Calculated properties

## Tc3P (1 1 0) [I-42m, no. 121]
r2SCAN results
work function φ: 4.41 eV

## orthorhombic MnP (1 0 0), terminated by a half-occupied layer of Mn over P
r2SCAN results
work function φ: 4.14 eV

## IrGa2 (10-10) [P-62m, no. 189], 12.3 Å film
PBEsol results
work function φ: 4.77 eV

## Mo2AlSi3 (2-1-12) [P3_112, no. 151]
r2SCAN results
work function φ: 4.50 eV

## Fe5Ni3 (1 1 0) [Cmmm, no. 65], terminated by Fe over Ni
r2SCAN results
work function φ: 4.29 eV

## C15 CaAl2 (1 0 0)
r2SCAN results
work function φ: 3.29 eV

## Au4Ga3 (1 0 1) [I4/mmm, no. 139], terminated by Au over Ga, Au and Ga
r2SCAN results
work function φ: 4.58 eV

## Ti3NiIr2GaAl2 (0 1 1) [Amm2, no. 38], terminated by Ga over Ir
r2SCAN results
work function φ: 4.69 eV

## Zr4MnSi (2 1 0) [P4/mcc, no. 124]
r2SCAN results
work function φ: 3.64 eV

## YbMo6S8 [R-3], (11-20) surface, ending in half a plane of S over half a plane of S and Mo
r2SCAN results
work function φ: 5.25 eV

## NbNi3 [R-3m], (0001) surface, 19.2 Å film
PBEsol results
work function φ: 4.97 eV

## Pb4Sb3 [R-3m], (0001) surface
r2SCAN+rVV10 results
work function φ: 4.17 eV

## Ru2Si (0 0 1) [Pnma, no. 62], terminated by Ru over Si
r2SCAN results
work function φ: 4.62 eV

## Pd2Se [C2/c], (110) surface, ending in Se over Pd
r2SCAN results
work function φ: 4.93 eV

## CuAlGe (1 1 0) [F-43m, no. 216], 10.1 Å film
HSE06 results
work function φ: 4.62 eV

## Mn5Sn7 (1 1 0) [I4mm, no. 107]
r2SCAN results
work function φ: 4.48 eV